B2 FeCo (#221) by r2SCAN meta-GGA -> average Bader charge of Fe 0.27 e, average Bader charge of Co -0.27 e
monoclinic Pu₂Cl₅ (#15) by r²SCAN+U -> average Bader charge of Pu 1.87 e, average Bader charge of Cl -0.75 e